At the r2SCAN + spin-orbit coupling level, conduction-band electrons in vanadium molybdenum oxide V2MoO8 (space group C2/m) (remark: The undoped crystal's own electrons and holes change the coefficient by 10 μV/K or more up to 10¹⁹ per cm³ at 300 K, up to 10¹⁹ at 600 K and up to 10²⁰ at 900 K, and the second set's often at heavier doping and lower temperature too. Those values hang on the gap, and on giving electrons and holes the same relaxation time. r2SCAN usually makes a gap too narrow) shows an absolute Seebeck coefficient S(T = 900 K) at doping level N = 1e+18 cm⁻³ of -80 uV/K, an absolute Seebeck coefficient S(T = 900 K) at doping level N = 1e+19 cm⁻³ of -81 uV/K and an absolute Seebeck coefficient S(T = 900 K) at doping level N = 1e+20 cm⁻³ of -83 uV/K.
According to r2SCAN + spin-orbit coupling, conduction-band electrons in barium germanide BaGe (space group Cmcm) (remark: The undoped crystal's own electrons and holes change the coefficient by 10 μV/K or more up to 10²¹ per cm³ at 300 K, up to 10²¹ at 600 K and up to 10²¹ at 900 K, and the second set's often at heavier doping and lower temperature too. Those values hang on the overlap, and on giving electrons and holes the same relaxation time. r2SCAN can close a real gap. HSE06 gives these bands no gap) has an absolute Seebeck coefficient S(T = 900 K) at doping level N = 1e+18 cm⁻³ of -19 uV/K, an absolute Seebeck coefficient S(T = 900 K) at doping level N = 1e+19 cm⁻³ of -20 uV/K, an absolute Seebeck coefficient S(T = 900 K) at doping level N = 1e+20 cm⁻³ of -23 uV/K and an absolute Seebeck coefficient S(T = 900 K) at doping level N = 1e+21 cm⁻³ of -48 uV/K.
At the r2SCAN + spin-orbit coupling level, conduction-band electrons in LaGeBO5 stillwellite (space group P3_1) shows an absolute Seebeck coefficient S(T = 900 K) at doping level N = 1e+18 cm⁻³ of -682 uV/K, an absolute Seebeck coefficient S(T = 900 K) at doping level N = 1e+19 cm⁻³ of -485 uV/K, an absolute Seebeck coefficient S(T = 900 K) at doping level N = 1e+20 cm⁻³ of -291 uV/K and an absolute Seebeck coefficient S(T = 900 K) at doping level N = 1e+21 cm⁻³ of -119 uV/K.
At the r2SCAN + spin-orbit coupling level, holes in bismuth scandium sulfide Bi3ScS6 (space group R-3) (remark: The undoped crystal's own electrons and holes change the coefficient by 10 μV/K or more up to 10¹⁸ per cm³ at 900 K, and the second set's often at heavier doping and lower temperature too. Those values hang on the gap, and on giving electrons and holes the same relaxation time. r2SCAN usually makes a gap too narrow. HSE06 gives these bands a gap of 1.78 eV) shows an absolute Seebeck coefficient S(T = 900 K) at doping level N = 1e+18 cm⁻³ of 760 uV/K, an absolute Seebeck coefficient S(T = 900 K) at doping level N = 1e+19 cm⁻³ of 575 uV/K, an absolute Seebeck coefficient S(T = 900 K) at doping level N = 1e+20 cm⁻³ of 377 uV/K and an absolute Seebeck coefficient S(T = 900 K) at doping level N = 1e+21 cm⁻³ of 178 uV/K.
According to r2SCAN + spin-orbit coupling, conduction-band electrons in beta-SiB3 has an absolute Seebeck coefficient S(T = 900 K) at doping level N = 1e+18 cm⁻³ of -660 uV/K, an absolute Seebeck coefficient S(T = 900 K) at doping level N = 1e+19 cm⁻³ of -462 uV/K, an absolute Seebeck coefficient S(T = 900 K) at doping level N = 1e+20 cm⁻³ of -267 uV/K and an absolute Seebeck coefficient S(T = 900 K) at doping level N = 1e+21 cm⁻³ of -88 uV/K.
According to r2SCAN + spin-orbit coupling, conduction-band electrons in silver beryllium tin selenide Ag2BeSnSe4 (space group I-42m) (remark: The undoped crystal's own electrons and holes change the coefficient by 10 μV/K or more up to 10¹⁹ per cm³ at 600 K and up to 10¹⁹ at 900 K, and the second set's often at heavier doping and lower temperature too. Those values hang on the gap, and on giving electrons and holes the same relaxation time. r2SCAN usually makes a gap too narrow. HSE06 gives these bands a gap of 0.64 eV) has an absolute Seebeck coefficient S(T = 900 K) at doping level N = 1e+18 cm⁻³ of -103 uV/K, an absolute Seebeck coefficient S(T = 900 K) at doping level N = 1e+19 cm⁻³ of -135 uV/K and an absolute Seebeck coefficient S(T = 900 K) at doping level N = 1e+20 cm⁻³ of -155 uV/K.
According to r2SCAN + spin-orbit coupling, conduction-band electrons in Mg2InSbO6 (space group R3) has an absolute Seebeck coefficient S(T = 900 K) at doping level N = 1e+18 cm⁻³ of -496 uV/K, an absolute Seebeck coefficient S(T = 900 K) at doping level N = 1e+19 cm⁻³ of -301 uV/K and an absolute Seebeck coefficient S(T = 900 K) at doping level N = 1e+20 cm⁻³ of -128 uV/K.
At the HSE06 + spin-orbit coupling level, electrons in PbAlO(BO3) (space group Pnma) shows an absolute Seebeck coefficient S(T = 900 K) at doping level N = 1e+18 cm⁻³ of -742 uV/K, an absolute Seebeck coefficient S(T = 900 K) at doping level N = 1e+19 cm⁻³ of -544 uV/K, an absolute Seebeck coefficient S(T = 900 K) at doping level N = 1e+20 cm⁻³ of -346 uV/K and an absolute Seebeck coefficient S(T = 900 K) at doping level N = 1e+21 cm⁻³ of -153 uV/K.
At the HSE06 + spin-orbit coupling level, holes in plattnerite (PbO2) shows an absolute Seebeck coefficient S(T = 900 K) at doping level N = 1e+18 cm⁻³ of -29 uV/K, an absolute Seebeck coefficient S(T = 900 K) at doping level N = 1e+19 cm⁻³ of -15 uV/K, an absolute Seebeck coefficient S(T = 900 K) at doping level N = 1e+20 cm⁻³ of 127 uV/K and an absolute Seebeck coefficient S(T = 900 K) at doping level N = 1e+21 cm⁻³ of 228 uV/K.
At the HSE06 + spin-orbit coupling level, holes in ZnSc2Se4 spinel shows an absolute Seebeck coefficient S(T = 900 K) at doping level N = 1e+18 cm⁻³ of 528 uV/K, an absolute Seebeck coefficient S(T = 900 K) at doping level N = 1e+19 cm⁻³ of 423 uV/K, an absolute Seebeck coefficient S(T = 900 K) at doping level N = 1e+20 cm⁻³ of 233 uV/K and an absolute Seebeck coefficient S(T = 900 K) at doping level N = 1e+21 cm⁻³ of 91 uV/K.
According to HSE06 + spin-orbit coupling, conduction-band electrons in intermetallic Rb5InPb8 (space group R-3m) has an absolute Seebeck coefficient S(T = 900 K) at doping level N = 1e+18 cm⁻³ of -42 uV/K, an absolute Seebeck coefficient S(T = 900 K) at doping level N = 1e+19 cm⁻³ of -165 uV/K, an absolute Seebeck coefficient S(T = 900 K) at doping level N = 1e+20 cm⁻³ of -264 uV/K and an absolute Seebeck coefficient S(T = 900 K) at doping level N = 1e+21 cm⁻³ of -87 uV/K.
At the r2SCAN + spin-orbit coupling level, conduction-band electrons in zinc indium aluminum selenide ZnInAlSe4 (space group I-4) shows an absolute Seebeck coefficient S(T = 900 K) at doping level N = 1e+18 cm⁻³ of -444 uV/K, an absolute Seebeck coefficient S(T = 900 K) at doping level N = 1e+19 cm⁻³ of -254 uV/K and an absolute Seebeck coefficient S(T = 900 K) at doping level N = 1e+20 cm⁻³ of -121 uV/K.